Calculated properties

According to r²SCAN, tetragonal YOCl (T = 300 K) has a 50% thermal conductivity accumulation frequency of 96 cm⁻¹ and a 90% thermal conductivity accumulation frequency of 432 cm⁻¹.
At the r²SCAN level, Ca3RuO6 [No. 148] (T = 300 K) shows a 50% thermal conductivity accumulation frequency of 66 cm⁻¹ and a 90% thermal conductivity accumulation frequency of 151 cm⁻¹.
At the r²SCAN level, MgTiNi2Sb2 [No. 122] (T = 600 K) shows a 50% thermal conductivity accumulation frequency of 72 cm⁻¹ and a 90% thermal conductivity accumulation frequency of 116 cm⁻¹.
According to r2SCAN+U, DyCrO3 [No. 62] (T = 600 K) has a 50% thermal conductivity accumulation frequency of 65 cm⁻¹ and a 90% thermal conductivity accumulation frequency of 264 cm⁻¹.
According to r2SCAN+U, Co2P2O7 [No. 14] (T = 300 K) has a 50% thermal conductivity accumulation frequency of 70 cm⁻¹ and a 90% thermal conductivity accumulation frequency of 269 cm⁻¹.
At the r2SCAN+U level, Ni(VO)2(PO4)2 [No. 14] (T = 300 K) shows a 50% thermal conductivity accumulation frequency of 67 cm⁻¹ and a 90% thermal conductivity accumulation frequency of 242 cm⁻¹.
According to r2SCAN+rVV10, EuPSe3 [P21/c] (at 300 K) has a 50% thermal conductivity accumulation frequency of 27 cm⁻¹ and a 90% thermal conductivity accumulation frequency of 67 cm⁻¹.
At the r²SCAN level, SrCaZnP2 [Cmc21] (at 300 K) shows a 50% thermal conductivity accumulation frequency of 49 cm⁻¹ and a 90% thermal conductivity accumulation frequency of 134 cm⁻¹.
At the r²SCAN level, ordered Ga0.25Al0.75N [No. 31] (T = 300 K) shows a 50% thermal conductivity accumulation frequency of 100 cm⁻¹ and a 90% thermal conductivity accumulation frequency of 283 cm⁻¹.
At the r²SCAN level, NaC2O2 [No. 14] (T = 300 K) shows a 50% thermal conductivity accumulation frequency of 56 cm⁻¹ and a 90% thermal conductivity accumulation frequency of 141 cm⁻¹.
According to r²SCAN, CaMg2SbN [No. 123] (T = 300 K) has a 50% thermal conductivity accumulation frequency of 88 cm⁻¹ and a 90% thermal conductivity accumulation frequency of 257 cm⁻¹.
At the r2SCAN+U level, Mn(PO4)F [No. 2] (T = 300 K) shows a 50% thermal conductivity accumulation frequency of 89 cm⁻¹ and a 90% thermal conductivity accumulation frequency of 251 cm⁻¹.
According to r²SCAN, MgZnSnO4 [No. 74] (T = 300 K) has a 50% thermal conductivity accumulation frequency of 66 cm⁻¹ and a 90% thermal conductivity accumulation frequency of 172 cm⁻¹.
At the r²SCAN level, ilmenite-type LiNbO3 (T = 300 K) shows a 50% thermal conductivity accumulation frequency of 80 cm⁻¹ and a 90% thermal conductivity accumulation frequency of 314 cm⁻¹.
At the r²SCAN level, NaMnSb [No. 129] (T = 300 K) shows a 50% thermal conductivity accumulation frequency of 43 cm⁻¹ and a 90% thermal conductivity accumulation frequency of 102 cm⁻¹.
According to r²SCAN, BaIn2O4 [No. 11] (T = 300 K) has a 50% thermal conductivity accumulation frequency of 55 cm⁻¹ and a 90% thermal conductivity accumulation frequency of 179 cm⁻¹.
According to r²SCAN, AlSnO(BO3) [No. 62] (T = 600 K) has a 50% thermal conductivity accumulation frequency of 66 cm⁻¹ and a 90% thermal conductivity accumulation frequency of 338 cm⁻¹.
According to r2SCAN+rVV10, Sr6TeSe3S2 [C2/m] (at 300 K) has a 50% thermal conductivity accumulation frequency of 48 cm⁻¹ and a 90% thermal conductivity accumulation frequency of 106 cm⁻¹.
At the r²SCAN level, DyMoO4F [No. 14] (T = 600 K) shows a 50% thermal conductivity accumulation frequency of 48 cm⁻¹ and a 90% thermal conductivity accumulation frequency of 762 cm⁻¹.
According to r²SCAN, thiospinel CoRh2S4 (T = 300 K) has a 50% thermal conductivity accumulation frequency of 68 cm⁻¹ and a 90% thermal conductivity accumulation frequency of 114 cm⁻¹.
At the r2SCAN+U level, ZnMn3O7 [R-3] (at 600 K) shows a 50% thermal conductivity accumulation frequency of 82 cm⁻¹ and a 90% thermal conductivity accumulation frequency of 201 cm⁻¹.
According to r²SCAN, YAlS3 [No. 62] (T = 600 K) has a 50% thermal conductivity accumulation frequency of 63 cm⁻¹ and a 90% thermal conductivity accumulation frequency of 277 cm⁻¹.
According to r²SCAN, RbSmP4O12 [No. 15] (T = 300 K) has a 50% thermal conductivity accumulation frequency of 52 cm⁻¹ and a 90% thermal conductivity accumulation frequency of 331 cm⁻¹.
At the r2SCAN+rVV10 level, CuInSiSe4 [No. 82] (T = 600 K) shows a 50% thermal conductivity accumulation frequency of 31 cm⁻¹ and a 90% thermal conductivity accumulation frequency of 54 cm⁻¹.
According to r2SCAN+rVV10, CdIn2GeAs4 [No. 121] (T = 300 K) has a 50% thermal conductivity accumulation frequency of 31 cm⁻¹ and a 90% thermal conductivity accumulation frequency of 77 cm⁻¹.
According to r2SCAN+U, Sr2MnSn2O8 [No. 12] (T = 300 K) has a 50% thermal conductivity accumulation frequency of 56 cm⁻¹ and a 90% thermal conductivity accumulation frequency of 135 cm⁻¹.
According to r2SCAN+U, MgGaVO4 [No. 91] (T = 300 K) has a 50% thermal conductivity accumulation frequency of 84 cm⁻¹ and a 90% thermal conductivity accumulation frequency of 161 cm⁻¹.
According to r²SCAN, MgAl2S4 [No. 227] (T = 600 K) has a 50% thermal conductivity accumulation frequency of 77 cm⁻¹ and a 90% thermal conductivity accumulation frequency of 241 cm⁻¹.
According to r²SCAN, LaCuO3 [No. 57] (T = 300 K) has a 50% thermal conductivity accumulation frequency of 56 cm⁻¹ and a 90% thermal conductivity accumulation frequency of 146 cm⁻¹.
At the r²SCAN level, Ho2O2Se [No. 164] (T = 300 K) shows a 50% thermal conductivity accumulation frequency of 84 cm⁻¹ and a 90% thermal conductivity accumulation frequency of 139 cm⁻¹.
At the r²SCAN level, Rb2UO4 [I4/mmm] (at 300 K) shows a 50% thermal conductivity accumulation frequency of 59 cm⁻¹ and a 90% thermal conductivity accumulation frequency of 377 cm⁻¹.
At the r2SCAN+rVV10 level, NbS2Cl2 [No. 12] (T = 600 K) shows a 50% thermal conductivity accumulation frequency of 50 cm⁻¹ and a 90% thermal conductivity accumulation frequency of 114 cm⁻¹.